Computed values

At the r2SCAN+U and HSE06 level, spinel zinc chromite shows a highest polar longitudinal frequency of 716 cm-1.

At the r2SCAN level, dimagnesium silicate in P-3m1 shows a highest polar longitudinal frequency of 1085 cm-1.

According to r2SCAN and r2SCAN+rVV10, aluminium monotelluride in R3m has a highest polar longitudinal frequency of 438 cm-1.

At the r2SCAN level, YTaP2O12S in Cc shows a highest polar longitudinal frequency of 1335 cm-1.

According to r2SCAN and r2SCAN+rVV10, HgAsP in P3m1 has a highest polar longitudinal frequency of 429 cm-1.

According to r2SCAN and r2SCAN+rVV10, 3R-molybdenum(IV) sulfide in R3m has a highest polar longitudinal frequency of 471 cm-1.

At the r2SCAN level, Cu2Ba4O7 in P21/c shows a highest polar longitudinal frequency of 611 cm-1.

According to r2SCAN, Ba2GeO2S2 in P21/m has a highest polar longitudinal frequency of 715 cm-1.

At the r2SCAN level, HgBeS2 in Cm shows a highest polar longitudinal frequency of 591 cm-1.

According to r2SCAN, ordered Sc0.125Al0.875N in Cm has a highest polar longitudinal frequency of 894 cm-1.

At the r2SCAN and r2SCAN+rVV10 level, indium sulphide in I41md shows a highest polar longitudinal frequency of 365 cm-1.

At the r2SCAN level, Mg2GeS4 in Pnma shows a highest polar longitudinal frequency of 452 cm-1.